Simulation summary

orthorhombic Sn3Si7 [Imm2] was studied in OFR2, where its average volume per atom equals 23.7 Å³/atom.
Within PET-OMat-S (machine-learned potential), hexagonal BaAgGe [P-6m2] is found to have a ΔHf of -0.40 eV atom⁻¹.
the tetragonal SrPd2Si2(101) surface [I4/mmm] (top layer Sr, then Pd and, on the other side, top layer Pd, then Si) was studied in DFT-r2SCAN, where its average surface energy equals 1.17 J m-2 and its isotropic part of the mean tensile surface stress equals 1.0 N/m.
tetragonal K2HgSnSe4 [I-42m] was studied in DFT-r2SCAN (remark: signs depend on the cell's orientation), where its SHG coefficient d14 equals -17.0 pm/V.
Within DFT-r2SCAN, a-Mo0.76Fe0.15N0.09 (remark: a learned potential made the glass; some cells are partly ordered) is found to have a volumetric mass density of 9.46 g cm⁻³.
tetragonal YMg9Zn2 [I41/amd] was studied in DFT-r2SCAN, where its color coordinate L* equals 89, its a* value equals 0.00, its CIELAB b* equals -1 and its CIELAB chroma C* equals 1.
trigonal Fr3Ce(PO4)2 [P-3m1] was studied in r2SCAN+U, where its Ce 5d electron count per atom (filled states) equals 1.2, its centroid of the occupied Ce 5d PDOS (E_VBM = 0) equals -5.78 eV, its Ce 4f electron count per atom (filled states) equals 1.2, its centroid of the occupied Ce 4f PDOS (E_VBM = 0) equals -0.27 eV, its P 3p electron count per atom (filled states) equals 1.1 and its centroid of the occupied P 3p PDOS (E_VBM = 0) equals -6.80 eV.
Within r2SCAN+rVV10, a gold(111)/tantalum pentoxide (111) stack (remark: this method failed a lab check: a work of adhesion's change between two substrates) is found to have a work of separation W_sep of 0.53 J m-2, a work of adhesion (capped at twice the metal surface energy) of 0.53 J m-2 and a contact angle of 124 °.
orthorhombic Y3Pd4Si4 [Immm] was studied in DFT-r2SCAN, where its Re εr at 633 nm wavelength equals -4.6 and its imaginary permittivity ε″ at 633 nm equals 8.9.
orthorhombic Ti2GeO6 [Ibam] was studied in DFT-HSE06, where its computed lowest direct bandgap equals 5.67 eV and its computed Eg (with SOC) equals 5.67 eV.
Within r2SCAN+rVV10, C22H19CuN3O5S [P1] is found to have a magnitude of e²qQ/h at the S site of 1.49 MHz and a highest S NQR frequency of 0.782 MHz.
The (111) surface of Pd6Zn2B [Fm-3m] (18.3 Å film) was studied in DFT-PBEsol, where its density of states N(E) averaged over approximately EF ± 0.2 eV equals 0.355 states/eV per atom.
Within r2SCAN+U, hexagonal perovskite Ba3Cr2WO9 (evaluated at temperature T = 300 K) is found to have a lattice thermal conductivity along the a axis within a single 100 nm grain of 3.9 W m⁻¹ K⁻¹, a b-axis lattice thermal conductivity of a single 100 nm grain of 3.9 W m⁻¹ K⁻¹ and a κL ∥ c (within one 100 nm grain) of 4.2 W m⁻¹ K⁻¹.
Within DFT-r2SCAN, tetragonal Co2MoSi [P4/mmm] is found to have a Re εr at 633 nm wavelength of 14 and an imaginary permittivity ε″ at 633 nm of 24.
triclinic Hf3ZrO8 [P-1] was studied in DFT-r2SCAN, where its hole polaron coupling constant α equals 3.5 and its electron Fröhlich coupling constant equals 2.9.
Within r2SCAN+rVV10 with HSE06 band edges, Bi-site Zr (Zr_{Bi}) in monoclinic Bi3InSn2Se8 [C2/m] (2a (0, 0, 0)) is found to have a (+1/0) defect level above the top of the valence band of 0.65 eV and a (+1/0) defect level below the bottom of the conduction band of 0.00 eV.
orthorhombic CaLaAuTe3 [Cmcm] was studied in r2SCAN+rVV10, where its electron m* (∥ a) equals 0.40 m_0, its electron effective mass along b equals 0.68 m_0 and its electron effective mass me* along the c direction equals 0.99 m_0.
amorphous Ge34Sb15Te51 was studied in r2SCAN+rVV10 (remark: a learned potential made the glass), where its harmonic heat capacity at 100 K equals 0.185 J/g·K, its harmonic heat capacity at 150 K equals 0.207 J/g·K, its harmonic heat capacity at 200 K equals 0.217 J/g·K, its harmonic heat capacity at 250 K equals 0.222 J/g·K, its harmonic heat capacity at room temperature equals 0.224 J/g·K and its harmonic heat capacity at 400 K equals 0.227 J/g·K.
monoclinic Nb2RhSi2 [C2/m] was studied in DFT-r2SCAN, where its ΔHf equals -0.76 eV atom⁻¹.
Within DFT-r2SCAN, rhombohedral ScZrNi2SnSb [R3m] is found to have an average volume per atom of 18.9 Å³/atom.
O-site N (N_{O}) in orthorhombic Pd(IO3)2 [Pbca] (Wyckoff 8c, x = 0.12, y = 0.68, z = 0.61, at equilibrium with the competing phases the host would decompose into) was studied in r2SCAN+rVV10 with HSE06 band edges, where its formation energy (charge -1, Fermi level at VBM) equals 5.67 eV.
orthorhombic MgZnTe2 [Pmc21] was studied in r2SCAN+rVV10, where its hole mass along the a-axis equals 0.58 m_0, its b-axis hole effective mass equals 1.2 m_0 and its hole effective mass along the c axis equals 1.5 m_0.
hexagonal Zr4ZnAlC2 [P-6m2] was studied in DFT-r2SCAN, where its bulk resistivity times mean free path along the axis where the product is largest equals 57.1 ×10⁻¹⁶ Ω m².
Within r2SCAN with the coupling to phonons, LiAl7 [P4/mmm] is found to have a γ (r2SCAN, with SOC correction if any) of 10.11 mJ/(mol K²).
A vacancy–vacancy defect pair (v_{O}–v_{Ga}) in monoclinic Ga2O3 was studied in DFT-r2SCAN (remark: a lower state of v_Ga–v_O(+2) may be missing; v_Ga–v_O can rearrange into a lower defect; v_Ga can rearrange into a lower defect), where its binding energy of the complex (v_{Ga}^× + v_{O}^•• → (v_{Ga}-v_{O})^••, energy released on pairing) equals 2.02 eV.
C20H20MnN2O8 [P-1] was studied in r2SCAN+rVV10, where its second-order elastic constant C45 equals -4.8 GPa, its second-order elastic constant C46 equals -1.0 GPa and its second-order elastic constant C56 equals -0.6 GPa.
rhombohedral PbAl2Sb2O7 [R32] was studied in r2SCAN shifted to the HSE06 gap, where its lowest photon energy with direct absorption coefficient α_dir ≥ 1 μm⁻¹ equals 4.62 eV, its computed onset–gap separation (E_onset − E_gap) equals 0.81 eV, its lowest photon energy with direct absorption coefficient α_dir ≥ 10 μm⁻¹ equals 4.62 eV, its 589 nm absorption coefficient due to k-conserving transitions equals 0.00 per μm and its photovoltaic efficiency limit of a 0.5 μm film from direct optical transitions equals 0.0 %.
orthorhombic Sr2Cu3Ge [Fmmm] was studied in DFT-r2SCAN, where its principal EFG component Vzz at the Ge site equals 1.52 ×10²¹ V/m², its ηQ(Ge) equals 0.25, its magnitude of e²qQ/h at the Ge site equals 7.18 MHz and its highest Ge NQR frequency equals 1.19 MHz.
the tetragonal Cu2GaAlTe4(103) surface [I-42m] (top layer a half-occupied layer of Cu, then Te and Al, from the bulk band edges) was studied in DFT-HSE06, where its conduction band minimum below the vacuum level equals 4.04 eV.
Within DFT-PBEsol, rhombohedral In3AlAs2Sb2 [R3m] is found to have a bulk modulus B of 50 GPa.
monoclinic Ac2N2Se [C2/c] was studied in r2SCAN + SOC, where its electronic band gap at the r2SCAN+SOC level equals 0.98 eV.
LaYTe6 [Amm2] was studied in r2SCAN+rVV10, where its bulk modulus B equals 44 GPa.